Holes in Sn₄TeSe₂S (P2/m) was studied in r²SCAN + spin-orbit coupling (remark: The undoped crystal's own electrons and holes change the coefficient by 10 μV/K or more up to 10¹⁹ per cm³ at 300 K, up to 10²⁰ at 600 K and up to 10²⁰ at 900 K, and the second set's often at heavier doping and lower temperature too. Those values, of which some even have their sign reversed, hang on the overlap, and on giving electrons and holes the same relaxation time. r2SCAN can close a real gap. HSE06 gives these bands no gap), where its thermopower at 600 K for a doping level of 1e+18 cm⁻³ equals -31 uV/K, its thermopower at 600 K for a doping level of 1e+19 cm⁻³ equals -21 uV/K, its thermopower at 600 K for a doping level of 1e+20 cm⁻³ equals 88 uV/K and its thermopower at 600 K for a doping level of 1e+21 cm⁻³ equals 79 uV/K. Within r²SCAN + spin-orbit coupling, electrons in tetragonal WO₃ (P4/ncc) is found to have a thermopower at 600 K for a doping level of 1e+18 cm⁻³ of -578 uV/K, a thermopower at 600 K for a doping level of 1e+19 cm⁻³ of -379 uV/K, a thermopower at 600 K for a doping level of 1e+20 cm⁻³ of -182 uV/K and a thermopower at 600 K for a doping level of 1e+21 cm⁻³ of -33 uV/K. Within r²SCAN + spin-orbit coupling, holes in BiGaRh₂S₆ (P2₁/m) (remark: The undoped crystal's own electrons and holes change the coefficient by 10 μV/K or more up to 10¹⁸ per cm³ at 600 K and up to 10¹⁹ at 900 K, and the second set's often at heavier doping and lower temperature too. Those values hang on the gap, and on giving electrons and holes the same relaxation time. r2SCAN usually makes a gap too narrow. HSE06 gives these bands a gap of 1.55 eV) is found to have a thermopower at 600 K for a doping level of 1e+18 cm⁻³ of 611 uV/K, a thermopower at 600 K for a doping level of 1e+19 cm⁻³ of 428 uV/K, a thermopower at 600 K for a doping level of 1e+20 cm⁻³ of 234 uV/K and a thermopower at 600 K for a doping level of 1e+21 cm⁻³ of 81 uV/K. Electrons in orthorhombic YCoO₃ was studied in HSE06 + spin-orbit coupling, where its thermopower at 600 K for a doping level of 1e+18 cm⁻³ equals -754 uV/K, its thermopower at 600 K for a doping level of 1e+19 cm⁻³ equals -556 uV/K, its thermopower at 600 K for a doping level of 1e+20 cm⁻³ equals -359 uV/K and its thermopower at 600 K for a doping level of 1e+21 cm⁻³ equals -174 uV/K.